When Y3Mg3Ir2Ga (space group P-62m) is calculated with r2SCAN, the 4d orbital population per Y atom (occupied states) is 2.2, the occupied Y 4d band center relative to the Fermi level is -2.35 eV, the 5d orbital population per Ir atom (occupied states) is 8.3, the occupied Ir 5d band center relative to the Fermi level is -2.39 eV, the 4s orbital population per Ga atom (occupied states) is 1.5 and the occupied Ga 4s band center relative to the Fermi level is -6.61 eV.
When Zn2WMoO6 (space group P21/c) is calculated with r2SCAN+U, the 2p orbital population per O atom (occupied states) is 5.1 and the band center ε_2p − E_VBM of occupied O states is -4.52 eV.